Simulation summary

Formula & Space group & Method & Result \\
\hline
Ga$_{3}$Al$_{2}$N$_{2}$P$_{3}$ & Cm & HSE06 & unit cell volume 320.7 Å³; number of atoms in the cell 20 \\
Li$_{2}$Eu$_{2}$SbAs & P2$_{1}$/m & r2SCAN & volume of the unit cell 287.2 Å³; number of atoms in the cell 12 \\
Au$_{3}$NbS$_{3}$Se & R3m & M06-SX & conventional cell volume (hexagonal axes) 632.8 Å³; number of formula units Z 3 \\
NiSeBr & C2/m & rev-vdW-DF2 & volume of the conventional unit cell 287.4 Å³; number of formula units Z 4 \\
RbGaBrCl2 & P1 & PET-OMat-S (machine-learned potential) & cell volume V 372.6 Å³; number of formula units Z 2 \\
KAgSn3 & I4mm & r2SCAN & unit cell volume (10 atoms) 287.5 Å³ \\
BaCa$_{2}$IrO$_{5}$ & Immm & r2SCAN & unit-cell volume 250.2 Å³; number of formula units Z 2 \\
B4Ti3Zn & P-6m2, #187 & r2SCAN & cell volume V 85.20 Å³; number of atoms in the cell 8 \\
LaOF & F-43m & PBEsol & cell volume V 184.9 Å³; number of atoms in the cell 12 \\
BaAg$_{5}$ & F-43m & MACE-MPA-0 (machine-learned potential) & cell volume 552.2 Å³; number of atoms in the cell 24 \\
Ti5Cu8Zn3 & Pm-3m & r2SCAN & conventional cell volume (16 atoms) 215.7 Å³ \\
Na$_{2}$LiAlF$_{6}$ & Fm-3m & r²SCAN+rVV10 & volume of the unit cell 414.4 Å³; number of formula units Z 4 \\
YRhAuAg & Pmmm & PBEsol & cell volume V 70.43 Å³; number of formula units Z 1 \\
CaZrN2 & R-3m & LDA & unit cell volume (hexagonal axes) 152.0 Å³; number of formula units Z 3 \\
GdScTl & P6$_{3}$/mmc & r2SCAN & volume of the unit cell 158.2 Å³; number of atoms in the cell 6 \\
SrB$_{4}$S$_{7}$ & Pmn2$_{1}$ & r2SCAN & volume of the conventional unit cell (24 atoms) 387.8 Å³ \\